{"compound": "ZnCu2GeSe2S2", "space_group": "Pmn2_1", "method": "r2SCAN", "convex hull distance ΔE_hull [meV per atom]": 7, "E_coh [eV/atom]": 3.51, "calculated density [g/cc]": 5.03}
{"compound": "Sr2GeO4", "space_group": "Pna2_1", "method": "r2SCAN", "convex hull distance ΔE_hull [meV per atom]": 0.0, "E_coh [eV/atom]": 5.44, "calculated density [g/cc]": 4.96}
{"compound": "PuCu3Cs2Cl12", "space_group": "C2/m", "method": "r²SCAN+U+rVV10", "convex hull distance ΔE_hull [meV per atom]": 85, "calculated density [g/cc]": 3.58, "ΔHf (incl. SOC) [eV/atom]": -1.447}
{"compound": "Cu2Y2Sr2O7", "space_group": "Ima2", "method": "r²SCAN+U", "convex hull distance ΔE_hull [meV per atom]": 75, "calculated density [g/cc]": 5.57}